First-principles data

compound	space group	method	result
SrNiGa4	Cmcm	r2SCAN meta-GGA	Im ε_inter at ħω = 0.5 eV 94; Im ε_inter at ħω = 0.75 eV 57; Im ε_inter at ħω = 1 eV 44; Im ε_inter at ħω = 1.25 eV 40; Im ε_inter at ħω = 1.5 eV 34; Im ε_inter at ħω = 2 eV 21
cubic Ho4PdGa12	Im-3m, No. 229	r2SCAN meta-GGA	Im ε_inter at ħω = 3 eV 17; Im ε_inter at ħω = 5 eV 8.0
rhombohedral CaPdCuAl	R3m, No. 160	r2SCAN meta-GGA	Im ε_inter at ħω = 3 eV 4.7; Im ε_inter at ħω = 5 eV 5.3
tetragonal La2In3	P4/mbm, No. 127	r2SCAN meta-GGA	Im ε_inter at ħω = 0.5 eV 30; Im ε_inter at ħω = 0.75 eV 40; Im ε_inter at ħω = 1 eV 40; Im ε_inter at ħω = 1.25 eV 34; Im ε_inter at ħω = 1.5 eV 28; Im ε_inter at ħω = 2 eV 23
orthorhombic NbVMo	Imma, No. 74	r2SCAN meta-GGA	Im ε_inter at ħω = 3 eV 22; Im ε_inter at ħω = 5 eV 16
Sr2Pd3AgIn4	P-4m2	r2SCAN meta-GGA	Im ε_inter at ħω = 3 eV 4.8; Im ε_inter at ħω = 5 eV 4.3
hexagonal LaPt3In3	P63/m, No. 176	r2SCAN meta-GGA	Im ε_inter at ħω = 3 eV 12; Im ε_inter at ħω = 5 eV 6.9
tetragonal Ag12ZnSn3	P4/mmm, No. 123	r2SCAN meta-GGA	Im ε_inter at ħω = 3 eV 8.5; Im ε_inter at ħω = 5 eV 4.2
rhombohedral Sc4Ru2CuZn	R-3m, No. 166	r2SCAN meta-GGA	Im ε_inter at ħω = 0.5 eV 34; Im ε_inter at ħω = 0.75 eV 34; Im ε_inter at ħω = 1 eV 31; Im ε_inter at ħω = 1.25 eV 28; Im ε_inter at ħω = 1.5 eV 18; Im ε_inter at ħω = 2 eV 13
rhombohedral Ti3Nb3Sb2	R32, No. 155	r2SCAN meta-GGA	Im ε_inter at ħω = 0.5 eV 76; Im ε_inter at ħω = 0.75 eV 39; Im ε_inter at ħω = 1 eV 32; Im ε_inter at ħω = 1.25 eV 34; Im ε_inter at ħω = 1.5 eV 31; Im ε_inter at ħω = 2 eV 26
tetragonal ordered Au3In0.75Ga0.25	P4/mmm, No. 123	r2SCAN meta-GGA	Im ε_inter at ħω = 0.5 eV 56; Im ε_inter at ħω = 0.75 eV 17; Im ε_inter at ħω = 1 eV 14; Im ε_inter at ħω = 1.25 eV 13; Im ε_inter at ħω = 1.5 eV 13; Im ε_inter at ħω = 2 eV 11
1T-VSe2	-	r²SCAN+rVV10	Im ε_inter at ħω = 3 eV 7.5; Im ε_inter at ħω = 5 eV 7.8
tetragonal BaCa2MgCu	P4/mmm, No. 123	r2SCAN meta-GGA	Im ε_inter at ħω = 3 eV 5.4; Im ε_inter at ħω = 5 eV 3.3
rhombohedral Sc4RuPt2	R-3m, No. 166	r2SCAN meta-GGA	Im ε_inter at ħω = 0.5 eV 13; Im ε_inter at ħω = 0.75 eV 13; Im ε_inter at ħω = 1 eV 22; Im ε_inter at ħω = 1.25 eV 32; Im ε_inter at ħω = 1.5 eV 32; Im ε_inter at ħω = 2 eV 14
Au2CuIn	I-4m2	r2SCAN meta-GGA	Im ε_inter at ħω = 0.5 eV 53; Im ε_inter at ħω = 0.75 eV 34; Im ε_inter at ħω = 1 eV 41; Im ε_inter at ħω = 1.25 eV 27; Im ε_inter at ħω = 1.5 eV 18; Im ε_inter at ħω = 2 eV 13
tetragonal Y2AuZn3Ga4	P-4m2, No. 115	r2SCAN meta-GGA	Im ε_inter at ħω = 0.5 eV 46; Im ε_inter at ħω = 0.75 eV 43; Im ε_inter at ħω = 1 eV 34; Im ε_inter at ħω = 1.25 eV 24; Im ε_inter at ħω = 1.5 eV 29; Im ε_inter at ħω = 2 eV 22
orthorhombic La3Pt4Sb4	Immm, No. 71	r2SCAN meta-GGA	Im ε_inter at ħω = 0.5 eV 39; Im ε_inter at ħω = 0.75 eV 36; Im ε_inter at ħω = 1 eV 25; Im ε_inter at ħω = 1.25 eV 17; Im ε_inter at ħω = 1.5 eV 21; Im ε_inter at ħω = 2 eV 15
orthorhombic BaYAuSi3	Fmmm, No. 69	r2SCAN meta-GGA	Im ε_inter at ħω = 3 eV 12; Im ε_inter at ħω = 5 eV 8.2
hexagonal CaNi3Sn2	P63/mmc, No. 194	r2SCAN meta-GGA	Im ε_inter at ħω = 3 eV 7.9; Im ε_inter at ħω = 5 eV 8.0
monoclinic Ba2Pd6AlGe	C2/m, No. 12	r2SCAN meta-GGA	Im ε_inter at ħω = 0.5 eV 34; Im ε_inter at ħω = 0.75 eV 29; Im ε_inter at ħω = 1 eV 19; Im ε_inter at ħω = 1.25 eV 18; Im ε_inter at ħω = 1.5 eV 19; Im ε_inter at ħω = 2 eV 17
Sr2NiCuGa2	Ibam	r2SCAN meta-GGA	Im ε_inter at ħω = 0.5 eV 54; Im ε_inter at ħω = 0.75 eV 22; Im ε_inter at ħω = 1 eV 18; Im ε_inter at ħω = 1.25 eV 28; Im ε_inter at ħω = 1.5 eV 16; Im ε_inter at ħω = 2 eV 12
tetragonal Ti4Pd4Zn	I4/mmm, No. 139	r2SCAN meta-GGA	Im ε_inter at ħω = 3 eV 19; Im ε_inter at ħω = 5 eV 9.0
tetragonal Ti2NiIrCu2Ga2	P-4m2, No. 115	r2SCAN meta-GGA	Im ε_inter at ħω = 3 eV 15; Im ε_inter at ħω = 5 eV 11
orthorhombic MgZn10Ga2	Fmmm, No. 69	r2SCAN meta-GGA	Im ε_inter at ħω = 0.5 eV 189; Im ε_inter at ħω = 0.75 eV 156; Im ε_inter at ħω = 1 eV 114; Im ε_inter at ħω = 1.25 eV 69; Im ε_inter at ħω = 1.5 eV 50; Im ε_inter at ħω = 2 eV 26
cubic NbNi4Rh	F-43m, No. 216	r2SCAN meta-GGA	Im ε_inter at ħω = 0.5 eV 107; Im ε_inter at ħω = 0.75 eV 99; Im ε_inter at ħω = 1 eV 58; Im ε_inter at ħω = 1.25 eV 45; Im ε_inter at ħω = 1.5 eV 46; Im ε_inter at ħω = 2 eV 33
NbMnCo2	Fm-3m	r2SCAN meta-GGA	Im ε_inter at ħω = 3 eV 30; Im ε_inter at ħω = 5 eV 11
Er2Ni2Ga	Immm	r2SCAN meta-GGA	Im ε_inter at ħω = 0.5 eV 58; Im ε_inter at ħω = 0.75 eV 40; Im ε_inter at ħω = 1 eV 29; Im ε_inter at ħω = 1.25 eV 29; Im ε_inter at ħω = 1.5 eV 21; Im ε_inter at ħω = 2 eV 17
orthorhombic CeRuB2	Pnma, No. 62	r2SCAN meta-GGA	Im ε_inter at ħω = 0.5 eV 28; Im ε_inter at ħω = 0.75 eV 31; Im ε_inter at ħω = 1 eV 40; Im ε_inter at ħω = 1.25 eV 36; Im ε_inter at ħω = 1.5 eV 28; Im ε_inter at ħω = 2 eV 21
SrPtCuAl5	Imm2	r2SCAN meta-GGA	Im ε_inter at ħω = 3 eV 15; Im ε_inter at ħω = 5 eV 5.3
Ir3Zn2Si	Cmmm	r2SCAN meta-GGA	Im ε_inter at ħω = 0.5 eV 24; Im ε_inter at ħω = 0.75 eV 17; Im ε_inter at ħω = 1 eV 14; Im ε_inter at ħω = 1.25 eV 13; Im ε_inter at ħω = 1.5 eV 15; Im ε_inter at ħω = 2 eV 15
cubic MgZrRuIr	F-43m, No. 216	r2SCAN meta-GGA	Im ε_inter at ħω = 3 eV 18; Im ε_inter at ħω = 5 eV 13
AlB2-type ThAl2	-	r2SCAN meta-GGA	Im ε_inter at ħω = 3 eV 15; Im ε_inter at ħω = 5 eV 11